Simulation summary

We ran PBEsol on Mg₃Hg₂Se₅ (No. 160) and found that its cell volume (hexagonal axes) is 819.3 Å³ and its number of formula units Z is 3.